Crystal, Symmetry, Theory, B [GPa], measured
α-VIr, Cmmm, r2SCAN meta-GGA, 276, -
SiO₂, "Ibam, #72", r2SCAN meta-GGA, 29, "SiO2 (amorphous, fused silica): bulk modulus 37 GPa (298 K, adiabatic)"